formula & symmetry & functional & S_vib(50 K) [J/(mol K)] & S_vib(100 K) [J/(mol K)] & S_vib(200 K) [J/(mol K)] & S_vib(298 K) [J/(mol K)] & S_vib(600 K) [J/(mol K)] & S_vib(1000 K) [J/(mol K)] \\
\hline
Y4SnTe4 & C2/m, monoclinic & r2SCAN+rVV10 & 54.9 & 153.0 & 288.9 & 374.4 & 529.2 & 643.5 \\